potassium lanthanum telluride (KLaTe₂) (R-3m, No. 166), Te monovacancy by r2SCAN+rVV10 with HSE06 band edges (remark: further charges may be stable) → (2+/+) charge transition level above the VBM 1.32 eV, (2+/+) charge transition level below the CBM 0.89 eV
CoMo₃Sb₄O₄F₃₆ (P1, No. 1) by r2SCAN+U+rVV10 → E_f -2.27 eV per atom
magnesium telluride (MgTe) (R-3m, No. 166), +2% strain along the [11-20] axis, no transverse cell relaxation by HSE06+D3 → minimum optical phonon frequency ω_min at the Γ point (imaginary modes negative) 60.25 cm^-1
C₃H₅N₂NaO₄S (P2₁/c, No. 14) by r2SCAN+rVV10 → bulk modulus B 25 GPa